At the r²SCAN level, CrLi4N3 (C2/m) shows a ρ of 2.56 g/cm^3, an energy above the lowest-energy combination of other phases of 48 meV/atom and a cohesion energy of 3.77 eV per atom.
At the r2SCAN+rVV10 level, scheelite-type MoCaO4 shows a ρ of 4.34 g/cm^3, an energy above the lowest-energy combination of other phases of -207 meV/atom and a cohesion energy of 6.06 eV per atom. Experimentally, it has a density of 4.34 g/cm³ (powellite, natural mineral, typical average).
At the r2SCAN+rVV10 level, AcSnN (P21/c) shows a ΔEf of -0.91 eV per atom.
At the r2SCAN+rVV10 level, InKO2 (R-3m) shows a pressure derivative of the average refractive index (dn/dP) of -1.31 10⁻³ per GPa, a maximum stress-optic coefficient of 4.6 per TPa, a highest AO figure of merit for longitudinal acoustic waves of 1.51 10⁻¹⁵ s³/kg and a Brillouin figure (n⁷p²/ρv)_max of 35.7 10⁻⁹ m² s/kg.
At the r²SCAN level, TiHf2Si3 (P-3m1) shows a ΔEf of -0.55 eV per atom.
At the HSE level, ordered Na0.25Li0.75Cl (Pm-3m) (remark: doubtful: it includes the strain energy of another functional's geometry) shows an excess enthalpy over a mechanical mixture of Fm-3m LiCl and Fm-3m NaCl of 31.96 meV/atom.
At the HSE level, CsRb3S2 (Pmc21) shows a computed minimum direct energy gap of 3.19 eV.
At the vdW-DF-cx level, TiHf2C3 (P-3m1) shows an average volume per atom of 11.6 Å³ per atom.
At the GGA-PBEsol level, Nb3CN2 (I4/mmm) shows a lowest Γ-point phonon frequency excluding acoustic modes (imaginary reported as negative) of 126.2 cm^-1.
According to r²SCAN, CdZr (P4/nmm) has a ΔEf of -0.14 eV per atom.
According to r²SCAN, WHf2CN2 (P3m1) has a lowest Γ-point phonon frequency excluding acoustic modes (imaginary reported as negative) of 82.95 cm^-1.
At the GGA-PBEsol level, AlGa3Sb4 (P-43m) shows a bulk modulus B0 of 53 GPa.